DFT results

Formula, Symmetry, Method, Result
cubic SnV4Te8, F-43m, r2SCAN+rVV10, hull distance 49 meV atom⁻¹; crystal binding energy relative to isolated atoms 3.80 eV per atom; total DOS at the Fermi energy 0.38 per eV per atom; γ_band 11.8 mJ/(mol K²); ρ 6.20 g/cm³; ΔH_f (incl. SOC) -0.465 eV per atom
Ti4CAs2P, P-3m1, DFT-r2SCAN, hull distance 61 meV atom⁻¹; crystal binding energy relative to isolated atoms 5.50 eV per atom; total DOS at the Fermi energy 0.50 per eV per atom; γ_band 9.44 mJ/(mol K²); ρ 5.42 g/cm³
hexagonal Nb2GaN, P6_3/mmc, DFT-r2SCAN, hull distance 82 meV atom⁻¹; crystal binding energy relative to isolated atoms 5.93 eV per atom; total DOS at the Fermi energy 0.28 per eV per atom; γ_band 2.60 mJ/(mol K²); ρ 8.10 g/cm³
HfCoIn5, P4/mmm, DFT-r2SCAN, crystal binding energy relative to isolated atoms 3.37 eV per atom; total DOS at the Fermi energy 0.40 per eV per atom; γ_band 6.58 mJ/(mol K²); ρ 9.31 g/cm³; ΔH_f (incl. SOC) -0.074 eV per atom
α-V5As3, -, DFT-r2SCAN, hull distance 99 meV atom⁻¹; crystal binding energy relative to isolated atoms 4.50 eV per atom; total DOS at the Fermi energy 0.65 per eV per atom; γ_band 12.32 mJ/(mol K²); ρ 7.17 g/cm³
tetragonal MoAu2Ag, P4/mmm, PBEsol+DMFT, linear specific heat coefficient γ 6.528 mJ/(mol K²)
hexagonal Nb5Si3B, P6_3/mcm, "r2SCAN, quasi-harmonic to first order, at constant pressure, with the electrons' part, if any", C_p(300 K) from r2SCAN 195.3 J/(mol K)
Ti3TaRu4, I4/mmm, DFT-r2SCAN, hull distance 1 meV atom⁻¹; crystal binding energy relative to isolated atoms 6.64 eV per atom; total DOS at the Fermi energy 0.30 per eV per atom; γ_band 5.60 mJ/(mol K²); ρ 10.27 g/cm³; ΔH_f (incl. SOC) -0.743 eV per atom